{"compound": "SrY4In5", "space_group": "P4/mmm", "method": "r2SCAN", "states at the Fermi level per eV per atom of its element (Sr 4d)": 0.55, "states at the Fermi level per eV per atom of its element (Y 4d)": 0.77, "states at the Fermi level per eV per atom of its element (In 5s)": 0.058, "states at the Fermi level per eV per atom of its element (In 5p)": 0.27}
{"compound": "Ca3AuGa3Sn2", "space_group": "P-62m", "method": "r2SCAN", "states at the Fermi level per eV per atom of its element (Ca 3d)": 0.14, "states at the Fermi level per eV per atom of its element (Au 5d)": 0.065, "states at the Fermi level per eV per atom of its element (Ga 4s)": 0.073, "states at the Fermi level per eV per atom of its element (Ga 4p)": 0.16, "states at the Fermi level per eV per atom of its element (Sn 5s)": 0.027, "states at the Fermi level per eV per atom of its element (Sn 5p)": 0.19}